[Boltzmann equation in the hybrid HSE06, with Ag's mass set to 197] Ag2CdZn3Ga2S8 (P1), temperature: 300, mass of: Ag, mass: 197.0: mean lattice thermal conductivity at 300 K by the Boltzmann equation in HSE06, with one element's mass changed = 2.81 W/(m K), mean lattice thermal conductivity with one isotope of each element at 300 K by the Boltzmann equation in HSE06, with one element's mass changed = 2.83 W/(m K), mean width of the phonons, as a share of their frequency, at 300 K by the Boltzmann equation in HSE06, with one element's mass changed = 1.69 %, share of the lattice thermal conductivity that is tunnelling between modes at 300 K by the Boltzmann equation in HSE06, with one element's mass changed = 3.92 %, share of the heat-carrying phonons' scattering that is by four-phonon collisions at 300 K by the Boltzmann equation in HSE06, with one element's mass changed = 16.4 %, free path beyond which half of the heat is carried at 300 K by the Boltzmann equation in HSE06, with one element's mass changed = 200.6 nm
[DFT-PBEsol] CoNiSn (Cmcm): energy of formation = -0.07 eV/atom
[DFT (r2SCAN)] Ag2 Ga1 Mn1 S4 (I-4, tetragonal) (remark: metallic, and in good metals electrons carry most of the heat): bulk over shear modulus = 4.74, longitudinal sound speed = 4.32 km/s, transverse sound speed = 1.75 km/s, mean sound speed = 1.98 km/s, Debye temperature = 212 K, minimum lattice thermal conductivity = 0.56 W/(m K)
[BLYP] Al5 Co2 (P6_3/mmc, hexagonal): energy of formation = -0.48 eV/atom; vs observed: formation enthalpy = -70 kcal/mol (hexagonal)